DFT results

## (11$\bar{2}$2) YRh$_5$ surface (space group P6/mmm)
r2SCAN results
WF: 4.33 eV

## TaNb$_2$VTe$_8$ (space group R3m)
HSE06 results
calculated VBM–CBM gap: 0.00 eV

## Tl$_5$OCl$_2$F (space group Cmc2$_1$)
r2SCAN+rVV10 results
mean Bader effective charge Q$_B$ of Tl: 0.67 e
mean Bader effective charge Q$_B$ of O: -1.18 e
mean Bader effective charge Q$_B$ of Cl: -0.71 e
mean Bader effective charge Q$_B$ of F: -0.78 e

## CuZr$_4$S$_8$ (space group F$\bar{4}$3m)
r2SCAN results
remark: metallic, and in good metals electrons carry most of the heat
K/G: 2.05
longitudinal wave speed c$_L$: 5.19 km/s
shear-wave speed c$_s$: 2.82 km/s
v$_m$: 3.15 km/s
Debye temperature θ$_D$: 336 K
glass limit of κ$_{lat}$: 0.77 W/m·K

## MgSeO$_3$ (space group Pnma), substitutional Cl on the O site, position 8d, fractional coordinates 0.18, 0.08, 0.36, growth limit with the lowest E$_{form}$ for this defect
r2SCAN with HSE06 band edges results
midgap formation energy: 3.11 eV

## weberite-type La$_3$TaO$_7$ (space group Cmcm), +1% uniaxial deformation along [100]
r2SCAN results
lowest Γ-point phonon frequency excluding acoustic modes (imaginary reported as negative): -30.91 1/cm
mean electronic dielectric constant ε$_∞$: 4.482
n$_{avg}$ (long-wavelength limit, mean over directions): 2.117

## RuPSe (space group P2$_1$/c), electron carriers
HSE06 + SOC results
Seebeck coefficient (1e+18 cm⁻³ doping, 300 K): -562 uV/K
Seebeck coefficient (1e+19 cm⁻³ doping, 300 K): -365 uV/K
Seebeck coefficient (1e+20 cm⁻³ doping, 300 K): -178 uV/K
Seebeck coefficient (1e+21 cm⁻³ doping, 300 K): -53 uV/K

## Pd$_3$(AsO$_4$)$_2$ (space group P$\bar{1}$), temperature: 300 K
r2SCAN results
a-axis κ$_{ph}$ within one 100 nm crystallite: 6.5 W/m·K
lattice thermal conductivity κ$_L$ of an individual 100 nm crystallite along the b axis: 3.6 W/m·K
intragrain lattice thermal conductivity along c for a grain size of 100 nm: 5.2 W/m·K